First-principles data

* KC6O3NH2Cl2(01-1) slab [P-1, no. 2], top layer half a plane of Cl, then H: r²SCAN+rVV10 scalar surface stress ½ Tr f (positive if tensile) 0.0 N/m
* Ba8P5Se [I-4, no. 82]: r²SCAN+rVV10 bulk modulus 37 GPa
* Rb3NiO2 [P41212, no. 92]: r²SCAN mean atomic volume 24 Å³/atom
* ordered CdTe0.8Se0.2 [I-4, no. 82]: r²SCAN+rVV10 hole effective mass in the heaviest direction 0.64 m0, vertical energy spacing from the valence band edge to the next band below 0.00 eV, closest approach in energy of the top valence band to the next lower band around the VBM 0.00 eV, energy separation between the VBM and the opposite-spin valence band edge 0.00 eV
* Pd3S [Cmcm, no. 63]: r²SCAN volumetric mass density 9.24 g/cc, energy relative to competing phases -5 meV/atom, atomization energy per atom 4.08 eV atom⁻¹, total DOS at the Fermi energy 0.25 per eV per atom; vs lab value: Pd3S (orthorhombic high-temperature phase, Ama2): density = 9.58 g/cm³ (quenched, direct density measurement)
* CsLi2Zn10Al3 [P-62m]: r²SCAN+rVV10 bulk modulus 48 GPa
* Ba6Re2ON6 [R-3], at 300 K: r²SCAN phonon frequency below which 50% of the heat is carried for a grain size of 100 nm 42 1/cm, phonon frequency below which 90% of the heat is carried for a grain size of 100 nm 96 1/cm
* HgAlCl4 [P-1, no. 2]: r²SCAN + spin-orbit coupling valence-band spin splitting 0.00 meV, valence-band spin-splitting coefficient α 0.00 eV Å, conduction-band spin splitting Δ_c 0.00 meV, conduction-band spin-splitting constant α 0.00 eV Å
* CoPdNi [Imm2, no. 44], biaxially strained by -1.6% in the (001) plane: MACE-MPA-0 (machine-learned potential) strain energy E_s 6.103 meV/atom, mean in-plane stress (negative in compression) -4.816 GPa
* Cd3BeTe4 [P-43m]: r²SCAN+rVV10 heat of formation -0.5 eV atom⁻¹
* Ni7Ge3 [C2/m, no. 12]: r²SCAN bulk modulus 192 GPa
* Ba2In2O5 [P4/mmm, no. 123], indium-site germanium, 25% Ge-doped: HSE06 (remark: doubtful) M_tot per cell 0.500 μ_B, maximum atom-resolved spin moment 0.048 μ_B
* Ga3TeSe2 [Cm, no. 8], biaxially strained by -0.5% in the (001) plane: PET-OMAD-S+D3(BJ) (machine-learned potential) mean atomic volume 24 Å³/atom
* AgCrHfSe4 [Imma, no. 74]: r²SCAN shifted to the HSE06 gap calculated E_onset − E_g 0.11 eV, lowest photon energy with direct absorption coefficient α_dir ≥ 10 μm⁻¹ 1.79 eV, absorption coefficient at 589 nm from direct transitions 15 per μm, ideal solar conversion efficiency of a 0.5 micron thick PV cell without phonon-assisted absorption 30.1 %
* CuIn2PSe2 [I-4m2]: DD-r²SCANH with spin-orbit coupling calculated E_g 0.6 eV
* Tb13Cr3Ge2Te12 [P4mm, no. 99]: r²SCAN rigidity modulus 34 GPa, Young's modulus E 88 GPa